DFT results

| Compound | Symmetry | System | Functional | Result |
|---|---|---|---|---|
| Al2Be3CdHg2Cu2Te10 | No. 5 | (010) facet | r²SCAN+rVV10 | specific surface energy 0.48 J/m^2 |
| Sr3IrSb3 | C2/m | 121Sb Mössbauer spectrum | r²SCAN+rVV10 | mean isomer shift δ with respect to InSb 0.90 mm/s |
| Ga0.9375Al0.0625N/In0.25Al0.625Ga0.125N interface on GaN(0001) | - | - | HSE06+SOC | calculated band gap of the first layer 3.346 eV; calculated band gap of the second layer 3.343 eV |
| ZnPt12Ni3 | No. 123 | - | r2SCAN | Ni spin moment magnitude (with SOC) 1.02 Bohr magnetons |
| PdKCsCl6 | No. 149 | - | r²SCAN+rVV10 | mn* parallel to the (001) plane 14 mₑ; effective electron mass in the c direction 7.3 mₑ |
| KAlF4(001) (P4/mbm) covered by SiSe2(110) (Ibam) | - | - | r²SCAN+rVV10 | work of separation 0.182 J/m^2; shortest film–substrate distance 2.86 Å; interface dipole 0.496 eV |
| Zr3Ba8Sb4O24 | No. 139 | absolute temperature 600 K | r2SCAN | frequency ω at which the normalized cumulative κL reaches 50% 52 cm^-1; frequency ω at which the normalized cumulative κL reaches 90% 205 cm^-1 |
| BaSe3(001) (P-421m) covered by Ti5Te4(110) (I4/m) | - | - | r²SCAN+rVV10 | shortest film–substrate distance 2.34 Å; interface dipole -1.19 eV |
| Sr2GeSb2 | P21/c | - | r²SCAN+rVV10 | normalized first moment of the occupied Sb 5p projected density of states about the VBM -1.77 eV |
| Lu2TiO5 | Pnma | - | r²SCAN shifted to the HSE06 gap | n(0) 2.07; electronic part of the relative permittivity (εel) 4.30; index of refraction n for 589 nm light 2.12; long-wavelength birefringence 0.083; refractive-index anisotropy at 589 nm 0.093; νd 33 |
| W2Mn4GeSi | P4/mmm | - | HSE06 | E_form 0.69 eV/atom |
| Ba2Sb2Te | No. 139 | - | r²SCAN+rVV10 | unscreened Drude plasma frequency ħω_p 4.75 eV; minimum Drude plasma frequency over polarization directions 0.25 eV; energy of the lowest-lying plasmon 10.78 eV; percentage of solar radiation absorbed by an opaque slab 47 %; hyperbolic bandwidth 1.74 eV |